DFT results

tetragonal dibarium magnesium disilicate (at T = 600 K) was studied in r²SCAN, where its κL,a equals 2.4 W m⁻¹ K⁻¹, its lattice thermal conductivity along the b axis equals 2.4 W m⁻¹ K⁻¹ and its LTC along the c-axis equals 1.5 W m⁻¹ K⁻¹.
Ca₅Al₂Sb₆ (Pbam) (at T = 600 K) was studied in r2SCAN+rVV10, where its phononic part of the thermal conductivity equals 1.0 W m⁻¹ K⁻¹, its lattice thermal conductivity without isotope scattering equals 1.0 W m⁻¹ K⁻¹, its phonon thermal conductivity for a grain size of 100 nm equals 0.85 W m⁻¹ K⁻¹, its thermal diffusivity α (lattice only) equals 0.72 mm²/s, its constant-volume volumetric heat capacity ρc_v equals 1.41 MJ/(m³ K) and its anharmonic linewidth/frequency (heat-capacity-weighted, %) equals 3.8.
Within r²SCAN, tetragonal silicon(IV) sulfide (at T = 600 K) is found to have a κL,a of 6.2 W m⁻¹ K⁻¹, a lattice thermal conductivity along the b axis of 6.2 W m⁻¹ K⁻¹ and a LTC along the c-axis of 7.5 W m⁻¹ K⁻¹.
Within r²SCAN, Li₄SeO₅ (C2/c) (at T = 600 K) is found to have a phononic part of the thermal conductivity of 4.0 W m⁻¹ K⁻¹, a lattice thermal conductivity without isotope scattering of 4.0 W m⁻¹ K⁻¹, a phonon thermal conductivity for a grain size of 100 nm of 3.3 W m⁻¹ K⁻¹, a thermal diffusivity α (lattice only) of 1.0 mm²/s, a constant-volume volumetric heat capacity ρc_v of 3.90 MJ/(m³ K) and an anharmonic linewidth/frequency (heat-capacity-weighted, %) of 7.2.